Calculated properties

| Formula | Symmetry | Functional | Total magnetic moment [μB per formula unit] |
|---|---|---|---|
| LaFeO4 | I41/amd | r2SCAN meta-GGA | 0.00 |
| lithium hexafluorosilicate | P312 | HSE06 hybrid DFT | 0.00 |